Calculated properties

BaSrS2O8 (space group R-3); MS-PBEl; volume of the unit cell (hexagonal axes): 555.9 Å³; number of formula units Z: 3
CuAu-ordered CuInS2 (space group P-4m2); r2SCAN meta-GGA; unit cell volume (4 atoms): 84.86 Å³; volume per atom: 21.22 Å³
WPd3Cu2 (space group P4/mmm); DFT (PBEsol); unit cell volume (Z = 1): 81.74 Å³
Si12C10SnGe (space group Amm2); MACE-MPA-0 (machine-learned potential); unit cell volume: 581.8 Å³; number of atoms in the cell: 48
VPt7Si5Ge3 (space group Pm); DFT (PBE); unit cell volume (Z = 1): 254.4 Å³; volume per atom: 15.90 Å³
CaCuGe (space group P-6m2); r2SCAN meta-GGA; unit cell volume (3 atoms): 59.70 Å³
TiNbC (space group R3m); DFT-LDA; volume of the unit cell (hexagonal axes, Z = 3): 117.4 Å³
Ta4B3P (space group R-3m); DFT (PBEsol); cell volume (hexagonal axes): 308.7 Å³; number of atoms in the cell: 24